First-principles data

Compound; Space group; Method; Magnetic moment per formula unit [μB]
Sc5Cu4O10; C2/m; PBE; 1.00
scheelite-type europium(II) molybdate; -; PBEsol; 7.00
rubidium cadmium trifluoride (RbCdF3); Pm-3m; r2SCAN+rVV10; 0.00
PdRh3Fe4; Im-3m; r2SCAN; 16.45